We ran PBEsol on Y₂Ni₂O₇ [Fd-3m] and found that its cell volume (88 atoms) is 933.7 Å³ and its volume per atom is 10.61 Å³. We ran r2SCAN on NiRhSb₃Te [P2₁] and found that its cell volume is 258.0 Å³ and its number of atoms in the cell is 12. When LaNiTe [P6₃/mmc] is calculated with PBE, the cell volume (Z = 2) is 141.9 Å³. We ran r2SCAN on CdSnP2 [Pna21] and found that its cell volume is 408.5 Å³, its number of atoms in the cell is 16 and its volume per atom is 25.53 Å³.